Simulation summary

1. Sc2WO6 (space group P42/mnm, tetragonal), electron carriers: r2SCAN + SOC thermoelectric power at 300 K and a carrier density of 1e+18 cm⁻³ -663 uV/K, thermoelectric power at 300 K and a carrier density of 1e+19 cm⁻³ -465 uV/K, thermoelectric power at 300 K and a carrier density of 1e+20 cm⁻³ -269 uV/K, thermoelectric power at 300 K and a carrier density of 1e+21 cm⁻³ -89 uV/K
2. ZnBe3O4 (space group I-42m, tetragonal), electron carriers: r2SCAN + SOC thermoelectric power at 300 K and a carrier density of 1e+18 cm⁻³ -390 uV/K, thermoelectric power at 300 K and a carrier density of 1e+19 cm⁻³ -201 uV/K, thermoelectric power at 300 K and a carrier density of 1e+20 cm⁻³ -62 uV/K
3. BiTaO4 (space group I41/a), holes: HSE06 + SOC thermoelectric power at 300 K and a carrier density of 1e+18 cm⁻³ 667 uV/K, thermoelectric power at 300 K and a carrier density of 1e+19 cm⁻³ 468 uV/K, thermoelectric power at 300 K and a carrier density of 1e+20 cm⁻³ 273 uV/K, thermoelectric power at 300 K and a carrier density of 1e+21 cm⁻³ 95 uV/K
4. palmierite-type Ba3Nb2O8, electron carriers: r2SCAN + SOC thermoelectric power at 300 K and a carrier density of 1e+18 cm⁻³ -433 uV/K, thermoelectric power at 300 K and a carrier density of 1e+19 cm⁻³ -251 uV/K, thermoelectric power at 300 K and a carrier density of 1e+20 cm⁻³ -160 uV/K, thermoelectric power at 300 K and a carrier density of 1e+21 cm⁻³ -107 uV/K
5. stannite Ag2CdSnSe4, p-type carriers: HSE06 + SOC thermoelectric power at 300 K and a carrier density of 1e+18 cm⁻³ 435 uV/K, thermoelectric power at 300 K and a carrier density of 1e+19 cm⁻³ 260 uV/K, thermoelectric power at 300 K and a carrier density of 1e+20 cm⁻³ 135 uV/K, thermoelectric power at 300 K and a carrier density of 1e+21 cm⁻³ 55 uV/K
6. Al2SeS2 (space group I41md, tetragonal), p-type carriers: HSE06 + SOC thermoelectric power at 300 K and a carrier density of 1e+18 cm⁻³ 695 uV/K, thermoelectric power at 300 K and a carrier density of 1e+19 cm⁻³ 497 uV/K, thermoelectric power at 300 K and a carrier density of 1e+20 cm⁻³ 301 uV/K, thermoelectric power at 300 K and a carrier density of 1e+21 cm⁻³ 118 uV/K
7. SrC2O2N2 (space group R3c), holes: r2SCAN + SOC thermoelectric power at 300 K and a carrier density of 1e+18 cm⁻³ 781 uV/K, thermoelectric power at 300 K and a carrier density of 1e+19 cm⁻³ 583 uV/K, thermoelectric power at 300 K and a carrier density of 1e+20 cm⁻³ 384 uV/K, thermoelectric power at 300 K and a carrier density of 1e+21 cm⁻³ 176 uV/K
8. NaZn2(HPO4)(PO4) (space group P-1, triclinic), p-type carriers: HSE06 + SOC (remark: The holes are so heavy that they may hop rather than move in bands, which the calculation assumes) thermoelectric power at 300 K and a carrier density of 1e+18 cm⁻³ 745 uV/K, thermoelectric power at 300 K and a carrier density of 1e+19 cm⁻³ 547 uV/K, thermoelectric power at 300 K and a carrier density of 1e+20 cm⁻³ 348 uV/K, thermoelectric power at 300 K and a carrier density of 1e+21 cm⁻³ 150 uV/K
9. KSbP2S6 (space group P21, monoclinic), electron carriers: r2SCAN + SOC thermoelectric power at 300 K and a carrier density of 1e+18 cm⁻³ -648 uV/K, thermoelectric power at 300 K and a carrier density of 1e+19 cm⁻³ -450 uV/K, thermoelectric power at 300 K and a carrier density of 1e+20 cm⁻³ -255 uV/K, thermoelectric power at 300 K and a carrier density of 1e+21 cm⁻³ -82 uV/K
10. Cu3SbS3 (space group P212121), holes: r2SCAN + SOC (remark: The undoped crystal's own electrons and holes change the coefficient by 10 μV/K or more up to 10¹⁸ per cm³ at 900 K, and the second set's often at heavier doping and lower temperature too. Those values hang on the gap, and on giving electrons and holes the same relaxation time. r2SCAN usually makes a gap too narrow. HSE06 gives these bands a gap of 1.93 eV) thermoelectric power at 300 K and a carrier density of 1e+18 cm⁻³ 549 uV/K, thermoelectric power at 300 K and a carrier density of 1e+19 cm⁻³ 354 uV/K, thermoelectric power at 300 K and a carrier density of 1e+20 cm⁻³ 184 uV/K, thermoelectric power at 300 K and a carrier density of 1e+21 cm⁻³ 81 uV/K
11. MgZn2(AsO4)2 (space group P21/c, monoclinic), electron carriers: r2SCAN + SOC thermoelectric power at 300 K and a carrier density of 1e+18 cm⁻³ -372 uV/K, thermoelectric power at 300 K and a carrier density of 1e+19 cm⁻³ -185 uV/K, thermoelectric power at 300 K and a carrier density of 1e+20 cm⁻³ -55 uV/K
12. half-Heusler NbIrSn, p-type carriers: HSE06 + SOC thermoelectric power at 300 K and a carrier density of 1e+18 cm⁻³ 624 uV/K, thermoelectric power at 300 K and a carrier density of 1e+19 cm⁻³ 427 uV/K, thermoelectric power at 300 K and a carrier density of 1e+20 cm⁻³ 238 uV/K, thermoelectric power at 300 K and a carrier density of 1e+21 cm⁻³ 99 uV/K
13. CdCl2 (space group R-3m), electrons: r2SCAN + SOC thermoelectric power at 300 K and a carrier density of 1e+18 cm⁻³ -371 uV/K, thermoelectric power at 300 K and a carrier density of 1e+19 cm⁻³ -184 uV/K, thermoelectric power at 300 K and a carrier density of 1e+20 cm⁻³ -54 uV/K
14. MgBeS2 (space group Cm, monoclinic), p-type carriers: r2SCAN + SOC thermoelectric power at 300 K and a carrier density of 1e+18 cm⁻³ 571 uV/K, thermoelectric power at 300 K and a carrier density of 1e+19 cm⁻³ 374 uV/K, thermoelectric power at 300 K and a carrier density of 1e+20 cm⁻³ 189 uV/K, thermoelectric power at 300 K and a carrier density of 1e+21 cm⁻³ 64 uV/K
15. alpha-quartz beryllium fluoride (space group P3121, trigonal), p-type carriers: HSE06 + SOC (remark: The holes are so heavy that they may hop rather than move in bands, which the calculation assumes) thermoelectric power at 300 K and a carrier density of 1e+18 cm⁻³ 852 uV/K, thermoelectric power at 300 K and a carrier density of 1e+19 cm⁻³ 654 uV/K, thermoelectric power at 300 K and a carrier density of 1e+20 cm⁻³ 456 uV/K, thermoelectric power at 300 K and a carrier density of 1e+21 cm⁻³ 257 uV/K
16. C11H16N2O6Zn (space group P1, triclinic), electron carriers: r2SCAN + SOC (remark: The electrons are so heavy that they may hop rather than move in bands, which the calculation assumes) thermoelectric power at 300 K and a carrier density of 1e+18 cm⁻³ -731 uV/K, thermoelectric power at 300 K and a carrier density of 1e+19 cm⁻³ -533 uV/K, thermoelectric power at 300 K and a carrier density of 1e+20 cm⁻³ -334 uV/K, thermoelectric power at 300 K and a carrier density of 1e+21 cm⁻³ -130 uV/K
17. TlBa2(OH)7 (space group C2/c, monoclinic), p-type carriers: r2SCAN + SOC (remark: The holes are so heavy that they may hop rather than move in bands, which the calculation assumes) thermoelectric power at 300 K and a carrier density of 1e+18 cm⁻³ 705 uV/K, thermoelectric power at 300 K and a carrier density of 1e+19 cm⁻³ 507 uV/K, thermoelectric power at 300 K and a carrier density of 1e+20 cm⁻³ 309 uV/K, thermoelectric power at 300 K and a carrier density of 1e+21 cm⁻³ 118 uV/K
18. montroydite (mercuric oxide), electron carriers: r2SCAN + SOC thermoelectric power at 300 K and a carrier density of 1e+18 cm⁻³ -604 uV/K, thermoelectric power at 300 K and a carrier density of 1e+19 cm⁻³ -406 uV/K, thermoelectric power at 300 K and a carrier density of 1e+20 cm⁻³ -211 uV/K, thermoelectric power at 300 K and a carrier density of 1e+21 cm⁻³ -45 uV/K
19. Mg6Bi2AsN (space group Fm-3m, cubic), electron carriers: HSE06 + SOC thermoelectric power at 300 K and a carrier density of 1e+18 cm⁻³ -111 uV/K, thermoelectric power at 300 K and a carrier density of 1e+19 cm⁻³ -57 uV/K, thermoelectric power at 300 K and a carrier density of 1e+20 cm⁻³ -84 uV/K
20. K2Al2O3F2 (space group C2/m, monoclinic), p-type carriers: HSE06 + SOC thermoelectric power at 300 K and a carrier density of 1e+18 cm⁻³ 672 uV/K, thermoelectric power at 300 K and a carrier density of 1e+19 cm⁻³ 474 uV/K, thermoelectric power at 300 K and a carrier density of 1e+20 cm⁻³ 276 uV/K, thermoelectric power at 300 K and a carrier density of 1e+21 cm⁻³ 88 uV/K
21. silver aluminum sulfide (space group R-3m, rhombohedral), p-type carriers: HSE06 + SOC thermoelectric power at 300 K and a carrier density of 1e+18 cm⁻³ 625 uV/K, thermoelectric power at 300 K and a carrier density of 1e+19 cm⁻³ 427 uV/K, thermoelectric power at 300 K and a carrier density of 1e+20 cm⁻³ 234 uV/K, thermoelectric power at 300 K and a carrier density of 1e+21 cm⁻³ 73 uV/K
22. BaMg2P2 (space group P-3m1, trigonal), electron carriers: r2SCAN + SOC thermoelectric power at 300 K and a carrier density of 1e+18 cm⁻³ -527 uV/K, thermoelectric power at 300 K and a carrier density of 1e+19 cm⁻³ -330 uV/K, thermoelectric power at 300 K and a carrier density of 1e+20 cm⁻³ -150 uV/K, thermoelectric power at 300 K and a carrier density of 1e+21 cm⁻³ -43 uV/K
23. LiBiF4 (space group I41/a, tetragonal), p-type carriers: HSE06 + SOC thermoelectric power at 300 K and a carrier density of 1e+18 cm⁻³ 666 uV/K, thermoelectric power at 300 K and a carrier density of 1e+19 cm⁻³ 468 uV/K, thermoelectric power at 300 K and a carrier density of 1e+20 cm⁻³ 271 uV/K, thermoelectric power at 300 K and a carrier density of 1e+21 cm⁻³ 96 uV/K
24. gallium arsenate (space group C2221, orthorhombic), p-type carriers: r2SCAN + SOC (remark: The holes are so heavy that they may hop rather than move in bands, which the calculation assumes) thermoelectric power at 300 K and a carrier density of 1e+18 cm⁻³ 747 uV/K, thermoelectric power at 300 K and a carrier density of 1e+19 cm⁻³ 549 uV/K, thermoelectric power at 300 K and a carrier density of 1e+20 cm⁻³ 355 uV/K, thermoelectric power at 300 K and a carrier density of 1e+21 cm⁻³ 181 uV/K